LiCu$_{4}$In (F$\bar{4}$3m) | phonons alone in r²SCAN, at 300 K | mean free path of electrons at 300 K in r2SCAN: 10.8 nm
TiGeO4 (I-4m2) | HSE06 | theoretical least direct gap: 4.28 eV
K$_{2}$LiCuTe$_{2}$ (Ibam) | PBE | density: 3.85 g/cm³ | energy above competing phases: 42 meV/atom | cohesive energy: 2.75 eV/atom
ScGaN$_{2}$ (R$\bar{3}$m), at 16 GPa | PBEsol | change in volume: -6.165 %